Calculated properties

Formula & Method & n-type barrier height [eV] \\
\hline
AgMg (110)/Hf-ended orthorhombic perovskite-structured SrHfO₃ (010) interface & r2SCAN+rVV10 with HSE06 band edges & 1.73 \\